| formula | symmetry | functional | ρ_calc [g/cm3] |
|---|---|---|---|
| BePbF₄ | Pnma, No. 62 | r2SCAN+rVV10 | 5.95 |